Calculated properties

orthorhombic intermetallic Ba3Rh (space group Cmcm, #63) by r2SCAN+rVV10 -> total magnetic moment per atom 0.04 μB per atom
rhombohedral Sn4As (tin arsenide) (space group R-3m, #166) by r²SCAN -> total magnetic moment per atom 0.00 μB per atom
orthorhombic intermetallic Fe3Zn10 (space group Fmm2, #42) by r²SCAN -> total magnetic moment per atom 0.55 μB per atom
monoclinic intermetallic MnAu3Ga (space group P21/m, #11), ↑↓↑↓ spin stacking of (010) planes by r²SCAN -> total magnetic moment per atom 0.00 μB per atom